DFT results

compound	space group	theory	remark	result
cubic LaFeO3	Pm-3m, cubic	DFT-PBEsol	doubtful	unit cell volume 55.19 Å³; number of atoms in the cell 5
CsHgFe2Cl8	C2	r²SCAN+U+rVV10	-	volume of the unit cell 698.4 Å³; number of atoms in the cell 24; volume per atom 29.10 Å³
Cs2Rb6AuTl6In5	R-3	r²SCAN+rVV10	-	cell volume V (hexagonal axes) 4811 Å³; number of formula units Z 6; volume per atom 40.09 Å³
Cs6K6As2Te3	R-3m, rhombohedral	DFT-PBE	-	cell volume V (hexagonal axes) 2569 Å³; number of atoms in the cell 51
Zr2NiAs2	P63/mmc	r²SCAN+rVV10	-	unit cell volume (10 atoms) 173.6 Å³; volume per atom 17.36 Å³
orthorhombic CaCl2	Pnnm	PET-OMAD-S (machine-learned potential)	-	volume of the conventional unit cell 166.1 Å³; number of atoms in the cell 6
Ti2Mo2Mn	R-3m	DFT (r2SCAN)	-	unit cell volume (hexagonal axes) 226.8 Å³; number of atoms in the cell 15
Nb2CrRu	Fm-3m, cubic	DFT (r2SCAN)	-	unit cell volume 243.9 Å³; number of formula units Z 4